Q: What does GGA-PBEsol give for HfNi2Cu (I4/mmm)?
A: The unit cell volume is 102.9 Å³ and the number of atoms in the cell is 8.

Task: estimate the r²SCAN result for RbKAuAs (Ama2).
Answer: cell volume (Z = 4) 501.0 Å³ and volume per atom 31.31 Å³